Computed values

rhombohedral Sr₂Ca₂Pd₁₅ (space group R-3m, rhombohedral) by DFT (r2SCAN) → ħω_p 2.87 eV, root mean square (RMS) electron velocity on the Fermi surface 2.47 ×10⁵ m/s, λ × ρ0 17.6 ×10⁻¹⁶ Ω m², minimum unscreened plasma frequency 2.72 eV, maximum plasma frequency 3.16 eV, resistivity–mean free path product along the best axis 14.9 ×10⁻¹⁶ Ω m²
rhombohedral BaAu₉In₂ (space group R-3m, rhombohedral) by DFT (r2SCAN) → ħω_p 4.14 eV, root mean square (RMS) electron velocity on the Fermi surface 6.65 ×10⁵ m/s, λ × ρ0 21.1 ×10⁻¹⁶ Ω m², minimum unscreened plasma frequency 3.87 eV, maximum plasma frequency 4.62 eV, resistivity–mean free path product along the best axis 17.3 ×10⁻¹⁶ Ω m²
cubic Yb₂CdPb (space group Fm-3m, cubic) by DFT (r2SCAN) → ħω_p 3.21 eV, root mean square (RMS) electron velocity on the Fermi surface 4.59 ×10⁵ m/s, λ × ρ0 25.5 ×10⁻¹⁶ Ω m²
FeCo6Ga (space group P-6m2) by DFT (r2SCAN) → ħω_p 5.11 eV, root mean square (RMS) electron velocity on the Fermi surface 3.52 ×10⁵ m/s, λ × ρ0 9.87 ×10⁻¹⁶ Ω m², minimum unscreened plasma frequency 4.89 eV, maximum plasma frequency 5.53 eV, resistivity–mean free path product along the best axis 8.93 ×10⁻¹⁶ Ω m²
Mo2Ga4Al3 (space group C2/m) by DFT (r2SCAN) → ħω_p 3.22 eV, root mean square (RMS) electron velocity on the Fermi surface 3.98 ×10⁵ m/s, λ × ρ0 20.2 ×10⁻¹⁶ Ω m², minimum unscreened plasma frequency 2.69 eV, maximum plasma frequency 3.97 eV, resistivity–mean free path product along the best axis 13.5 ×10⁻¹⁶ Ω m²
hexagonal Hf₃Co₂IrGa₃ (space group P-62m, hexagonal) by DFT (r2SCAN) → ħω_p 2.52 eV, root mean square (RMS) electron velocity on the Fermi surface 2.33 ×10⁵ m/s, λ × ρ0 21.0 ×10⁻¹⁶ Ω m², minimum unscreened plasma frequency 2.29 eV, maximum plasma frequency 2.94 eV, resistivity–mean free path product along the best axis 16.7 ×10⁻¹⁶ Ω m²
tetragonal Zr₃Mn₂Rh (space group P4/mmm, tetragonal) by DFT (r2SCAN) → ħω_p 3.67 eV, root mean square (RMS) electron velocity on the Fermi surface 3.24 ×10⁵ m/s, λ × ρ0 12.5 ×10⁻¹⁶ Ω m², minimum unscreened plasma frequency 1.37 eV, maximum plasma frequency 4.39 eV, resistivity–mean free path product along the best axis 8.78 ×10⁻¹⁶ Ω m²
tetragonal V₄MnFe₃ (space group P4/mmm, tetragonal) by DFT (r2SCAN) → ħω_p 4.00 eV, root mean square (RMS) electron velocity on the Fermi surface 3.87 ×10⁵ m/s, λ × ρ0 13.0 ×10⁻¹⁶ Ω m², minimum unscreened plasma frequency 2.95 eV, maximum plasma frequency 4.43 eV, resistivity–mean free path product along the best axis 10.9 ×10⁻¹⁶ Ω m²
rhombohedral Sc₈C₄N (space group R-3m, rhombohedral) by DFT (r2SCAN) → ħω_p 1.13 eV, root mean square (RMS) electron velocity on the Fermi surface 2.00 ×10⁵ m/s, λ × ρ0 79.8 ×10⁻¹⁶ Ω m², minimum unscreened plasma frequency 1.01 eV, maximum plasma frequency 1.19 eV, resistivity–mean free path product along the best axis 74.2 ×10⁻¹⁶ Ω m²
orthorhombic Nb₆Si₅ (space group Ibam, orthorhombic) by DFT (r2SCAN) → ħω_p 2.51 eV, root mean square (RMS) electron velocity on the Fermi surface 2.76 ×10⁵ m/s, λ × ρ0 23.6 ×10⁻¹⁶ Ω m², minimum unscreened plasma frequency 2.01 eV, maximum plasma frequency 2.94 eV, resistivity–mean free path product along the best axis 18.9 ×10⁻¹⁶ Ω m²
hexagonal Hf₃Zr₃IrBi₂ (space group P-62m, hexagonal) by DFT (r2SCAN) → ħω_p 3.34 eV, root mean square (RMS) electron velocity on the Fermi surface 4.06 ×10⁵ m/s, λ × ρ0 18.6 ×10⁻¹⁶ Ω m², minimum unscreened plasma frequency 1.76 eV, maximum plasma frequency 5.22 eV, resistivity–mean free path product along the best axis 7.84 ×10⁻¹⁶ Ω m²
SrPd5Au7 (space group Imm2) by DFT (r2SCAN) → ħω_p 4.21 eV, root mean square (RMS) electron velocity on the Fermi surface 5.48 ×10⁵ m/s, λ × ρ0 16.7 ×10⁻¹⁶ Ω m², minimum unscreened plasma frequency 3.99 eV, maximum plasma frequency 4.34 eV, resistivity–mean free path product along the best axis 15.0 ×10⁻¹⁶ Ω m²